With r²SCAN, we obtain for ordered TaW0.5Mo0.5 (Fm-3m) a volume of the unit cell of 267.4 Å³ and a number of atoms in the cell of 16.
Calculations on Mo4SSe7 (Cm) with rev-vdW-DF2 yield a volume of the unit cell of 483.9 Å³, a number of formula units Z of 2 and a volume per atom of 20.16 Å³.
Calculations on Al2NP (P-3m1) with r2SCAN+rVV10 yield a volume of the unit cell of 46.43 Å³ and a number of atoms in the cell of 4.
With PET-OMAD-S (machine-learned potential), we obtain for AlGaNAs (P3m1) a volume of the unit cell of 66.08 Å³ and a number of atoms in the cell of 4.
Calculations on Ag3Sb (Pmmn) with r²SCAN yield a volume of the unit cell of 155.6 Å³ and a number of formula units Z of 2.
Calculations on HgCdBe2Se4 (I-42m) with PET-OMAD-S (machine-learned potential) yield a volume of the unit cell of 352.7 Å³, a number of formula units Z of 2 and a volume per atom of 22.04 Å³.
With r2SCAN+rVV10, we obtain for ThAgNaBr6 (P4_2nm) a volume of the unit cell (18 atoms) of 585.0 Å³ and a volume per atom of 32.50 Å³.
With rVV10, we obtain for NbOFBr2 (C2) a volume of the unit cell of 463.4 Å³ and a number of formula units Z of 4.